Calculated properties

Pd2S3 in Pmmn by r2SCAN+rVV10 (remark: elastically unstable) => C44 5.4 GPa, C55 -1.6 GPa, C66 42.3 GPa
Cr1 Ge1 V2 in #131 by r²SCAN => C11 299 GPa, C12 94.7 GPa, C13 66.1 GPa, C33 380 GPa, C44 102 GPa, C66 101 GPa
LiMnF4 in P21/c by r2SCAN+U => C46 -12.3 GPa
Al1 Ga4 Ni1 in #140 by r²SCAN => C11 181 GPa, C12 36.8 GPa, C13 58.5 GPa, C33 218 GPa, C44 50.8 GPa, C66 55.5 GPa
Gd1 S2 in #14 by r²SCAN => C44 60.6 GPa, C55 38.3 GPa, C66 41.1 GPa, C15 0.4 GPa, C25 3.9 GPa, C35 8.2 GPa
Ba1 La2 Mg9 in #166 by r²SCAN => C11 53.6 GPa, C12 22.8 GPa, C13 18.4 GPa, C33 67.7 GPa, C44 19.3 GPa, C14 -0.3 GPa
Fe1 Mg1 O14 P4 V1 in #1 by r2SCAN+U => C44 55.2 GPa, C55 57.6 GPa, C66 38.2 GPa, C14 5.5 GPa, C15 -2.3 GPa, C16 19.0 GPa
cubic KNbO3 by r²SCAN => C11 425 GPa, C12 80.9 GPa, C44 101 GPa [experiment: C11 = 255 GPa (cubic perovskite), C12 = 80 GPa (cubic perovskite), C44 = 90 GPa (cubic perovskite)]
Ba2 Pb1 in #62 by r²SCAN => C11 23.6 GPa, C12 14.3 GPa, C13 13.6 GPa, C22 36.8 GPa, C23 17.3 GPa, C33 38.3 GPa
Ir4 La2 P3 Zn1 in #115 by r²SCAN => C11 254 GPa, C12 142 GPa, C13 142 GPa, C33 268 GPa, C44 79.4 GPa, C66 81.4 GPa
F1 Na5 O16 Si4 Tm4 in #82 by r²SCAN => C11 201 GPa, C12 90.5 GPa, C13 76.7 GPa, C33 240 GPa, C44 58.0 GPa, C66 54.7 GPa
Mg1 Pd2 in #12 by r²SCAN => C44 59.3 GPa, C55 34.8 GPa, C66 71.7 GPa, C15 33.2 GPa, C25 -11.0 GPa, C35 -18.4 GPa
Ge1 Hf1 Te3 in #62 by r2SCAN+rVV10 => C11 33.3 GPa, C12 16.6 GPa, C13 14.1 GPa, C22 72.9 GPa, C23 10.8 GPa, C33 26.3 GPa
Ir6 Ru1 V1 in #123 by r²SCAN => C11 693 GPa, C12 140 GPa, C13 241 GPa, C33 592 GPa, C44 273 GPa, C66 183 GPa
Ir1 O3 Sr1 in #63 by r²SCAN => C11 399 GPa, C12 90.8 GPa, C13 77.5 GPa, C22 226 GPa, C23 136 GPa, C33 348 GPa
Cu1 Rh4 Sc3 in #166 by r²SCAN => C11 238 GPa, C12 129 GPa, C13 110 GPa, C33 250 GPa, C44 47.3 GPa, C14 -13.6 GPa
Al5 Fe6 V1 in #12 by r²SCAN => C46 9.5 GPa
Sc5 Si6 Y5 in #38 by r²SCAN => C44 70.0 GPa, C55 57.2 GPa, C66 57.6 GPa
O4 Si1 Sm2 Te1 in #57 by r²SCAN => C44 57.0 GPa, C55 54.2 GPa, C66 60.0 GPa
O13 P2 V4 in #1 by r2SCAN+U => C44 70.0 GPa, C55 80.5 GPa, C66 84.5 GPa, C14 -13.2 GPa, C15 21.6 GPa, C16 -2.6 GPa
Ga1 Sc2 in #194 by r²SCAN => C11 138 GPa, C12 74.8 GPa, C13 32.7 GPa, C33 144 GPa, C44 58.0 GPa
Sr2Pt2Al in C2/c by r²SCAN => C46 2.9 GPa
beta-Li3PO4 in #31 by r²SCAN => C11 134 GPa, C12 57.4 GPa, C13 44.0 GPa, C22 139 GPa, C23 36.8 GPa, C33 145 GPa
Ca1 O6 Sc2 V1 in #1 by r2SCAN+U => C45 -1.9 GPa, C46 14.8 GPa, C56 7.6 GPa
F7 Ga1 Na2 Ni1 in #74 by r2SCAN+U => C11 127 GPa, C12 49.9 GPa, C13 33.9 GPa, C22 119 GPa, C23 49.7 GPa, C33 113 GPa
Ag2 Ba1 Ge1 S2 Se2 in #5 by r2SCAN+rVV10 => C44 20.9 GPa, C55 12.7 GPa, C66 21.2 GPa, C15 1.8 GPa, C25 -5.7 GPa, C35 -2.4 GPa
La4As2O3S6 in Iba2 by r²SCAN => C11 77.0 GPa, C12 42.3 GPa, C13 27.1 GPa, C22 59.1 GPa, C23 22.5 GPa, C33 104 GPa
Rb3TlO3 in P21/c by r²SCAN => C44 14.0 GPa, C55 16.2 GPa, C66 4.7 GPa, C15 3.7 GPa, C25 1.9 GPa, C35 2.0 GPa
Hf2 O9 Sr3 Ti1 in #164 by r²SCAN => C11 305 GPa, C12 115 GPa, C13 116 GPa, C33 305 GPa, C44 114 GPa, C14 -10.6 GPa
Zr2Co2In in Cmmm by r²SCAN => C11 148 GPa, C12 87.5 GPa, C13 103 GPa, C22 211 GPa, C23 57.2 GPa, C33 182 GPa
Cr2 S4 Ti1 in #8 by r²SCAN => C46 4.1 GPa
Mn2 O24 P6 Sn1 Ti3 in #146 by r2SCAN+U => C15 0.7 GPa